Computed values

| crystal | symmetry | system | functional | remark | result |
|---|---|---|---|---|---|
| HfSrSiO<sub>5</sub> | C2/c, no. 15 | hole transport | HSE06 + spin-orbit coupling | - | thermoelectric power at 300 K and a carrier density of 1e+18 cm⁻³ 720 μV/K; thermoelectric power at 300 K and a carrier density of 1e+19 cm⁻³ 521 μV/K; thermoelectric power at 300 K and a carrier density of 1e+20 cm⁻³ 322 μV/K; thermoelectric power at 300 K and a carrier density of 1e+21 cm⁻³ 117 μV/K |
| ZnHg<sub>3</sub>Te<sub>4</sub> | I-42m, no. 121 | - | r2SCAN+rVV10 | - | E<sub>f</sub> -0.25 eV/atom |
| RuLa<sub>3</sub>Ca<sub>2</sub> | Immm, no. 71 | - | r2SCAN | - | DOS at the Fermi level 1.18 per eV per atom |
| ZrSi<sub>2</sub>O<sub>6</sub> | C2/c, no. 15 | P replacing Si (P<sub>Si</sub>) | HSE06 | further charges may be stable | (0/+) level relative to the valence band maximum 5.71 eV; donor ionization energy (0/+) 1.07 eV; acceptor ionization energy (−/0) 5.80 eV; (−/0) level's depth below the conduction band minimum 0.99 eV |
| BaSi<sub>6</sub>N<sub>8</sub> | Imm2, no. 44 | - | an optimally tuned hybrid (PBE-based, with a spin-orbit correction) | - | calculated difference between the minimum direct gap and the fundamental gap with the optimally tuned hybrid functional 0.43 eV |
| KTlHgCl4 | P21/m | - | r2SCAN+rVV10 | - | mean Bader atomic volume of potassium 21.2 Å³; mean Bader atomic volume of thallium 30.8 Å³; mean Bader atomic volume of mercury 23.4 Å³; mean Bader atomic volume of chlorine 33.1 Å³ |
| In3SbTe2 | P-3m1 | - | PBEsol | - | resistivity ρ at 300 K 15.1 uOhm cm |
| AuAg<sub>2</sub>Ge | F-43m, no. 216 | - | r2SCAN | - | mean Bader atomic volume of silver 16.6 Å³; mean Bader atomic volume of gold 20.5 Å³; mean Bader atomic volume of germanium 16.7 Å³ |
| NbAlBaO<sub>5</sub> | C2/c, no. 15 | Er replacing Ba (Er<sub>Ba</sub>) | r2SCAN with HSE06 band edges | further charges may be stable | 300 K emission peak width (FWHM) for capture of a VBM hole by the 0 charge state 0.62 eV |
| C<sub>10</sub>H<sub>8</sub>CdN<sub>6</sub>Se<sub>2</sub> | P2<sub>1</sub>/c, no. 14 | - | r2SCAN+rVV10 | - | energy above the convex hull 276 meV atom⁻¹; cohesive energy 4.80 eV/atom; density 2.40 g/cc |
| Ta<sub>2</sub>Ge | I4/mcm, no. 140 | - | r2SCAN+rVV10 | - | cell volume per atom 16.6 A^3/atom |
| RuZnGe4 | I4/mcm | - | r2SCAN | - | average interband dielectric loss factor ε″ over the 800–2500 nm band 21 |
| Bi<sub>2</sub>BaO<sub>5</sub> | Cmcm, no. 63 | - | r2SCAN + spin-orbit coupling | The undoped crystal's own electrons and holes change the coefficient by 10 μV/K or more up to 10²⁰ per cm³ at 300 K, up to 10²¹ at 600 K and up to 10²¹ at 900 K, and the second set's often at heavier doping and lower temperature too. Those values, of which some even have their sign reversed, hang on the overlap, and on giving electrons and holes the same relaxation time. r2SCAN can close a real gap. HSE06 gives these bands no gap | intrinsic c-axis conductivity normalised by the relaxation time τ at 300 K 15 ×10¹⁸ per Ω m s; intrinsic c-axis conductivity normalised by the relaxation time τ at 600 K 26 ×10¹⁸ per Ω m s; intrinsic c-axis conductivity normalised by the relaxation time τ at 900 K 37 ×10¹⁸ per Ω m s |
| RuV<sub>2</sub>TiN<sub>2</sub> | Imm2, no. 44 | - | PBEsol | - | E<sub>f</sub> -0.88 eV/atom |
| Be<sub>2</sub>MgSe<sub>3</sub> | Cc, no. 9 | - | r2SCAN | - | mean Bader atomic volume of magnesium 6.6 Å³; mean Bader atomic volume of beryllium 2.4 Å³; mean Bader atomic volume of selenium 36.0 Å³ |
| AlGaN<sub>2</sub> (000-1) with a Pd<sub>2</sub>Ga overlayer | - | - | r2SCAN with HSE06 band edges | this method failed its lab check | n-type Schottky barrier height 3.01 eV; p-type Schottky barrier height 1.18 eV |
| ZrHfS<sub>2</sub>Se<sub>2</sub> | Pm, no. 6 | 2D form, 2-layer slab | r2SCAN+D3(BJ) | - | cleavage energy E<sub>cl</sub> 0.36 J/m^2 |
| Fe6TeO12 | R-3 | (10-11) surface | r2SCAN | - | E<sub>vac</sub> − E<sub>VBM</sub> 5.96 eV |
| Au (111) on ZnF<sub>2</sub> (110) | - | - | r2SCAN+rVV10 | - | equilibrium interfacial distance d<sub>0</sub> 2.23 Å |
| beta-Ta<sub>2</sub>N | - | dilute O replacing N (O<sub>N</sub>) | r2SCAN | - | ΔH<sub>sol</sub> at saturation 0.96 eV; change in volume on solute incorporation 0.7 Å³ per solute atom |
| V<sub>2</sub>Tl<sub>3</sub>Cl<sub>9</sub> | Cm, no. 8 | - | r2SCAN+U+rVV10 | - | magnitude of m<sub>s</sub>(V) with SOC 1.69 μ_B; total spin magnetization with SOC 2.00 μB per formula unit |
| pyrite-type MnTe2 | Pa-3 | - | HSE06 | - | calculated electronic band gap 0.46 eV |
| TiEu<sub>2</sub>SbO<sub>7</sub> | Ima2, no. 46 | - | r2SCAN | - | E<sub>f</sub> -2.92 eV/atom |
| Pt<sub>5</sub>Rh<sub>4</sub>Fe<sub>4</sub> | I4/m, no. 87 | - | r2SCAN | - | mean Bader atomic volume of iron 9.9 Å³; mean Bader atomic volume of rhodium 15.0 Å³; mean Bader atomic volume of platinum 16.9 Å³ |